{"formula": "F2LaO2Y", "sg": "P4mm", "xc": "RPA@r2SCAN", "remark": "doubtful: the cell and its end members may not have kept one structure", "energy of mixing from YOF and LaOF in the P4/nmm structure [meV/atom]": 29.19}